Compound & Space group & Case & Functional & Remark & Result \\
\hline
W2MoAl8 & C2/m & - & DFT-r2SCAN & - & elastic stiffness constant C$_{11}$ 334 GPa; elastic stiffness constant C$_{12}$ 92.2 GPa; elastic stiffness constant C$_{13}$ 62.8 GPa; elastic stiffness constant C$_{22}$ 282 GPa; elastic stiffness constant C$_{23}$ 117 GPa; elastic stiffness constant C$_{33}$ 286 GPa \\
C$_{14}$H$_{42}$CdN$_4$O$_{16}$ & No. 5 & - & r2SCAN + SOC & - & hole-band spin splitting 0.00 meV; magnitude of the conduction-band spin splitting 0.00 meV \\
HfPdSi & No. 189 & - & DFT-PBEsol & - & transverse acoustic velocity v$_T$ in polycrystalline form 2.791 km/s; θ$_D$ from elastic constants 369.8 K \\
rubidium tungstate (Rb$_2$WO$_4$) & No. 12 & substitutional Nb impurity at the W site & r2SCAN with HSE06 band edges & further charges may be stable & PL band width W(300 K) for electron capture by the 0 state 0.57 eV \\
Zn$_2$V$_4$O$_9$ & No. 2 & - & r2SCAN+U & - & N$_V$ (300 K) 9.9e+19 cm⁻³; separation of the two highest valence bands in the VBM spin channel 0.14 eV; splitting between the highest spin-up and highest spin-down valence states 2.10 eV \\
La8Co4Ag & C2/m & - & DFT-r2SCAN & - & maximum ρλ over the transport axes 40.7 ×10⁻¹⁶ Ω m²; spin polarization P of the electric current 2 % \\
Lu$_4$Hf$_3$O$_{12}$ & No. 2 & Lu self-interstitial & r2SCAN with HSE06 band edges & further charges may be stable & transition level ε(3+/2+) measured from the VBM 4.52 eV; transition level ε(3+/2+) measured down from the CBM 1.68 eV; transition level ε(2+/+) measured from the VBM 4.67 eV; transition level ε(2+/+) measured down from the CBM 1.53 eV \\
Mg2SiS4 & P-3m1 & +2% uniaxial strain along [11-20], other dimensions held & r2SCAN+D3(BJ) & - & electron effective mass 0.34 mₑ \\
BaAlSn$_2$ & No. 63 & - & DFT-r2SCAN & - & number of electrons in occupied 5p states per Sn atom 3.1; occupied Sn 5p band center relative to the Fermi level -2.63 eV \\
Ti$_3$BeB$_5$ & No. 189 & - & DFT-r2SCAN & - & electron-phonon resistivity at 300 K 7.9 μΩ cm \\
half-Heusler DyPtSb & - & substitutional O impurity at the Sb site & r2SCAN with HSE06 band edges & - & number of unpaired electrons in the 0 charge state 1; number of unpaired electrons in the -1 charge state 0.00 \\
TaNb4 & I4/m & - & DFT-HSE06 & - & formation energy from the elements 0.00 eV per atom \\
CsBa$_2$SnS$_4$Cl & No. 14 & - & r2SCAN+rVV10 & - & cesium electric field gradient (V$_{zz}$) -4.04 ×10²¹ V/m²; η of the EFG at Cs 0.82; Cs quadrupolar coupling magnitude 0.335 MHz; highest nuclear quadrupole resonance frequency of cesium 0.067 MHz; tin electric field gradient (V$_{zz}$) -2.99 ×10²¹ V/m²; η of the EFG at Sn 0.75 \\
Na3Bi & P-3c1 & Na vacancy, site 12g at 0.02 0.35 0.42 & r2SCAN+rVV10 with HSE06 band edges & - & transition level ε(0/-) measured from the VBM 0.07 eV; transition level ε(0/-) measured down from the CBM 0.16 eV \\
Cu$_3$O$_2$Cl$_2$ & No. 2 & - & r2SCAN+rVV10 & - & calculated band-gap energy 0.57 eV \\
lanthanum tantalate (LaTaO$_4$) & No. 14 & temperature: 300 & Boltzmann equation in r2SCAN & - & avg. lattice thermal conductivity (LTC) at 300 K with the r2SCAN meta-GGA 1.5 W/mK; lowest principal lattice thermal conductivity at 300 K from the phonon Boltzmann equation with r2SCAN force constants 1.34 W/mK; max/min LTC anisotropy at 300 K (DFT-r2SCAN + BTE) 1.27; mean relative phonon linewidth at 300 K (r2SCAN) 3.9 %; relative coherence contribution to the lattice thermal conductivity at 300 K (BTE, r2SCAN) 43.83 % \\
Na$_2$ZnCoF$_6$ & No. 14 & - & r2SCAN+U & - & energy above the hull (EAH) 1 meV/atom; D$_{calc}$ 4.06 g cm⁻³ \\
La$_2$Rh$_3$PtSi$_4$ & No. 115 & - & DFT-r2SCAN & - & calculated band-gap energy 0.00 eV \\
CdSnSe & No. 156 & - & DFT-PBEsol & - & V/N 24.9 Å^3/atom \\
La3Ge3Cl2 & C2/m & - & r2SCAN+rVV10 & - & ⟨V$_{Bader}$⟩(La) 23.1 Å^3; ⟨V$_{Bader}$⟩(Ge) 27.1 Å^3; ⟨V$_{Bader}$⟩(Cl) 28.3 Å^3 \\
Ca2BiCrO6 & Cmc21 & - & r2SCAN+U & - & rigidity modulus 33.1 GPa; elastic modulus 86.3 GPa; Poisson's ratio (μ) 0.30; D$_{calc}$ 5.00 g cm⁻³; bulk modulus 68.5 GPa; universal anisotropy index A^U 1.1 \\
scheelite hafnium germanate & - & - & DFT-HSE06 & - & calculated band-gap energy 6.21 eV \\
Mo2AsS2 & P21/m & - & DFT-r2SCAN & - & unscreened plasma frequency 2.64 eV; root-mean-square Fermi velocity 3.77 ×10⁵ m/s; λ × ρ$_0$ 29.1 ×10⁻¹⁶ Ω m²; minimum plasma frequency 1.22 eV; largest intraband plasma frequency 3.44 eV; product of resistivity and electron mean free path along the most favourable axis 18.3 ×10⁻¹⁶ Ω m² \\
ordered Mg$_{0.75}$Zn$_{0.25}$O & No. 65 & T = 600 K & DFT-r2SCAN & - & phonon frequency below which 50% of the heat is carried 102 cm⁻¹; phonon frequency below which 90% of the heat is carried 395 cm⁻¹ \\